Simulation summary

Q: What does r2SCAN+rVV10 give for BeHg$_{2}$Te$_{3}$ in Cc?
A: The cell volume (Z = 4) is 716.4 Å³.

Q: What does MS0 give for cubic TiO?
A: The unit cell volume (8 atoms) is 77.86 Å³ and the volume per atom is 9.733 Å³.

Task: estimate the GGA-PBEsol result for GeSi$_{3}$ in Pm.
Answer: unit-cell volume 247.7 Å³ and number of formula units Z 3

Task: estimate the MS-PBEl result for Cu$_{3}$Sb in Pm$\bar{3}$m.
Answer: unit-cell volume (4 atoms) 57.16 Å³